According to r2SCAN meta-GGA, Cu3Al (P4/mmm, tetragonal) has an elastic constant (C11) of 157 GPa, an elastic constant (C12) of 157 GPa, an elastic constant (C13) of 133 GPa, an elastic constant (C33) of 190 GPa, an elastic constant (C44) of 105 GPa and an elastic constant (C66) of 120 GPa.
At the r2SCAN+rVV10 level, CaLa2BiN (P4/mmm, tetragonal) shows an elastic constant (C11) of 139 GPa, an elastic constant (C12) of 38.7 GPa, an elastic constant (C13) of 43.0 GPa, an elastic constant (C33) of 113 GPa, an elastic constant (C44) of 44.8 GPa and an elastic constant (C66) of 25.6 GPa.
At the r2SCAN+rVV10 level, MgGaTe3 (P21/m) shows an elastic constant (C44) of 11.2 GPa, an elastic constant (C55) of 11.4 GPa, an elastic constant (C66) of 10.5 GPa, an elastic constant (C15) of 1.1 GPa, an elastic constant (C25) of 1.1 GPa and an elastic constant (C35) of -1.1 GPa.
At the r2SCAN meta-GGA level, SrAg2F8 (I422) shows an elastic constant (C11) of 37.4 GPa, an elastic constant (C12) of 29.1 GPa, an elastic constant (C13) of 24.9 GPa, an elastic constant (C33) of 63.3 GPa, an elastic constant (C44) of 13.0 GPa and an elastic constant (C66) of 18.7 GPa.